Simulation summary

Ba2Cd17 [R-3m] by r2SCAN meta-GGA => unit cell volume (hexagonal axes, 57 atoms) 1377 Å³
PbPdO₂ [Imma] by r2SCAN meta-GGA => cell volume 243.8 Å³, number of atoms in the cell 16, volume per atom 15.24 Å³
La₃Ag₃Bi₄ [I4̄3d] by HSE06 hybrid DFT => unit cell volume (Z = 4) 1122 Å³
Au3AsSe4 [I-42m] by DFT-LDA => volume of the conventional unit cell 407.5 Å³, number of formula units Z 2
Na₃TaNb₂O₉ [P3̄m1] by PET-OMat-S (machine-learned potential) => volume of the conventional unit cell (Z = 1) 191.7 Å³
TaWRu₂ [Pmmm] by DFT-LDA => volume of the unit cell 59.13 Å³, number of atoms in the cell 4
double perovskite Cs₂NaLaCl₆ by DFT (PBE) => cell volume 1387 Å³, number of atoms in the cell 40
BaSrZrTiO₆ [Pm] by DFT (PBE) => volume of the unit cell (10 atoms) 137.2 Å³, volume per atom 13.72 Å³
Sn4SiS4Se6 [P3m1] by rev-vdW-DF2 => volume of the conventional unit cell 360.0 Å³, number of atoms in the cell 15
Li₂SrNb₂Se₇ [I4/mmm] by MACE-MPA-0 (machine-learned potential) => volume of the conventional unit cell (Z = 2) 555.3 Å³
Ag₄Ni [C2/m] by HSE06 hybrid DFT (remark: doubtful) => volume of the conventional unit cell 167.4 Å³, number of atoms in the cell 10, volume per atom 16.74 Å³
La₄RuBi₂ [I4/mmm] by r2SCAN+rVV10 => volume of the conventional unit cell 470.5 Å³, number of atoms in the cell 14
PbGeSSe [P4/mmm] by SevenNet-l3i5 (machine-learned potential) => unit cell volume 101.8 Å³, number of formula units Z 1
CsMgAuS₂ [Cmme] by DFT (PBEsol) => cell volume V 524.7 Å³, number of atoms in the cell 20
Chevrel-phase Mo₃S₄ by r2SCAN meta-GGA => cell volume V (hexagonal axes, Z = 6) 810.6 Å³
BaCaIn₂AsP [C2/m] by HSE06 hybrid DFT => unit cell volume 688.8 Å³, number of formula units Z 4, volume per atom 28.70 Å³
Sb2S2Se [R-3m] by HSE06+D3(BJ) => unit cell volume (hexagonal axes, Z = 3) 356.1 Å³, volume per atom 23.74 Å³
Tl2WO4 [Pnma] by r2SCAN meta-GGA => unit-cell volume 570.1 Å³, number of formula units Z 4, volume per atom 20.36 Å³
Ca₈Co [Fm3̄m] by HSE06 hybrid DFT => unit-cell volume (Z = 4) 1403 Å³
NaBa4Sb3O12 [Im-3m] by r2SCAN0 => unit cell volume 558.8 Å³, number of atoms in the cell 40
SrBi2Nb2O9 [Cmc21] by revTPSS => conventional cell volume (Z = 4) 773.4 Å³
Cu₃GaS₆ [Cmmm] by DFT (PBEsol) (remark: doubtful) => cell volume 345.4 Å³, number of atoms in the cell 20, volume per atom 17.27 Å³
CsCoC₄O₄ [I4̄] by PET-OMat-S (machine-learned potential) => conventional cell volume 393.5 Å³, number of atoms in the cell 20
Y₃CBi [Cmmm] by r2SCAN meta-GGA => cell volume 486.4 Å³, number of atoms in the cell 20, volume per atom 24.32 Å³